formula & space group & method & remark & calculated E_g^dir [eV] \\
\hline
YZrCoNiSb2 & R3m & HSE06 & - & 1.51 \\
KSm(SO₄)₂·H₂O & P2₁/c & r2SCAN & 4f levels left out & 6.38 \\